Simulation summary

| compound | space group | case | functional | result |
|---|---|---|---|---|
| Sr₂ZrO₄ | Pbam, #55 | hole transport | HSE06 + spin-orbit coupling | S (900 K, doping 1e+18 cm⁻³) 816 μV/K; S (900 K, doping 1e+19 cm⁻³) 617 μV/K; S (900 K, doping 1e+20 cm⁻³) 420 μV/K; S (900 K, doping 1e+21 cm⁻³) 227 μV/K |
| La2AgZn | Pmm2 | - | DFT-r2SCAN | number of electrons in occupied 5d states per La atom 2.5; La 5d-band center vs. EF (occupied states) -1.60 eV; number of electrons in occupied 4f states per La atom 0.2; La 4f-band center vs. EF (occupied states) -1.17 eV; number of electrons in occupied 4d states per Ag atom 9.7; Ag 4d-band center vs. EF (occupied states) -5.11 eV |